Calculated properties

Ba1 O6 Pb1 Si2 (Cmcm); r²SCAN; theoretical least direct gap 4.60 eV; theoretical band gap with spin-orbit coupling 4.21 eV
Pu1 Se4 Th1 Tl2 (P2/m); HSE06; theoretical least direct gap 0.33 eV
F6 Fe1 In1 K1 (C2/c); r²SCAN+U; theoretical least direct gap 2.33 eV
Ba2 Cu1 F2 O2 (I4/mmm); HSE06; theoretical least direct gap 2.92 eV